## Ba$_3$Sr$_4$O$_7$ [Immm], O vacancy ($\mathrm{V_{O}}$), crystallographic position 4j, x/a = 0.5, y/b = 0, z/c = 0.07
r2SCAN with HSE06 band edges results
remark: further charges may be stable
emission width at 300 K (hole capture at charge +1): 0.48 eV